Simulation summary

TiNb2Mn3 (P4/mmm) was studied in DFT-PBEsol, where its conventional cell volume equals 80.97 Å³ and its number of atoms in the cell equals 6.

Within DFT-PBEsol, ZnHg3Se4 (Cm) is found to have a conventional cell volume of 433.4 Å³ and a number of formula units Z of 2.

LaGaF6 (R-3) was studied in DFT-PBEsol (remark: doubtful), where its conventional cell volume (hexagonal axes, 24 atoms) equals 431.4 Å³.

Within DFT-r2SCAN, α-Ga2O3 (R-3c) is found to have a conventional cell volume (hexagonal axes, Z = 6) of 291.5 Å³.